DFT results

compound  space group  method  remark  result
ZrGeTe₃Se  Cmc2₁  r2SCAN+rVV10  -  exfoliation energy 23.6 meV/Å^2; E_exf per atom 86 meV/atom; ionisation energy of the monolayer 4.77 eV; electron affinity of the monolayer 3.92 eV
Cr₂Ni  Fd3̄m  PET-OMat-S (machine-learned potential)  without LO-TO splitting  ω_max(Γ) 317 cm⁻¹